First-principles data

## Pb3CdSe2Te2 (space group R3m)
HSE06 results
E_f: -0.51 eV/atom

## BiCuIrO₆ (space group #7)
r2SCAN results
electron mass 6° off the ab-plane normal: 0.85 mₑ
me* (6° from [100]): 0.95 mₑ
me*[010]: 1.5 mₑ

## Sc₃Zr₂Zn₃ (space group #71)
r2SCAN results
R at λ = 450 nm: 51 %
R at λ = 550 nm: 56 %
R at λ = 633 nm: 53 %
R at λ = 650 nm: 53 %

## pyrite-type SiN₂
r2SCAN results
wavenumber of the lowest-lying optical phonon at the Brillouin zone centre (negative if imaginary): 418.6 cm-1
orientationally averaged electronic relative permittivity εr,∞: 5.204
long-wavelength refractive index n∞ averaged over polarisation directions: 2.281
double refraction (ne − no): 0.000

## Cu3Ga2(SeO3)6 (space group P21/c), (001) surface, ending in O (out of SeO) over half a plane of O, Se (out of SeO) and 2 O
r2SCAN results
surface relaxation Δz of the outer O atoms (relative to the slab center, outward positive): 0.92 Å

## YSc₆Zr (space group #187)
r2SCAN results
theoretical band-gap energy: 0.00 eV

## K2MnCrCl6 (space group I4/m)
r2SCAN+U+rVV10 results
average net Bader charge per K atom: 0.88 e
average net Bader charge per Mn atom: 1.47 e
average net Bader charge per Cr atom: 1.39 e
average net Bader charge per Cl atom: -0.77 e

## InGa₇N₈ (space group #8), at 600 K
r2SCAN results
wavenumber below which vibrational modes carry 50% of the heat current: 82 cm-1
wavenumber below which vibrational modes carry 90% of the heat current: 205 cm-1

## Li3PS4 (space group Pmn21)
r2SCAN results
average Li vibrational frequency ωav: 319 cm-1
average P vibrational frequency ωav: 411 cm-1
average S vibrational frequency ωav: 237 cm-1

## orthorhombic perovskite ScAlO₃
r2SCAN results
orientationally averaged static dielectric constant ε(0): 17.7
mean energy ⟨ħω⟩ of the polar phonon modes: 86 meV
mean energy of the phonon modes ⟨Eph⟩: 55 meV

## Al₅As₄Bi (space group #82)
PBEsol results
remark: without LO-TO splitting
highest optical phonon frequency at Γ: 346 cm-1

## Pd₅AgGa (space group #123)
r2SCAN results
interband contribution to ε2 at 0.5 eV: 42
interband contribution to ε2 at 0.75 eV: 38
interband contribution to ε2 at 1 eV: 30
interband contribution to ε2 at 1.25 eV: 26
interband contribution to ε2 at 1.5 eV: 23
interband contribution to ε2 at 2 eV: 17

## La₂Zn₂Sn₃ (space group #63), 119Sn Mössbauer effect
r2SCAN results
average isomer shift relative to CaSnO₃ or SnO₂: 1.97 mm/s

## TlIn₂NpCl₆ (space group #12)
r2SCAN+rVV10 results
me* (6° from [100]): 0.84 mₑ
me*[010]: 1.4 mₑ
electron mass 6° off the ab-plane normal: 5.6 mₑ

## Rb2KTl3Br6 (space group C2/m)
r2SCAN+rVV10 shifted to the HSE06 gap results
zero-frequency electronic refractive index: 1.87
high-frequency relative permittivity: 3.49
refractive index n (λ = 589 nm): 1.93
Δn (long-wavelength limit): 0.003
refractive-index anisotropy at 589 nm: 0.003
constringence: 22

## Bi₂MgPtO₆ (space group #14), hole carriers
HSE06 + spin-orbit coupling results
maximum PF/τ at room temperature: 9.1 ×10¹⁰ W/(m K² s)
maximum PF/τ at 600 K: 19 ×10¹⁰ W/(m K² s)
maximum PF/τ at 900 K: 25 ×10¹⁰ W/(m K² s)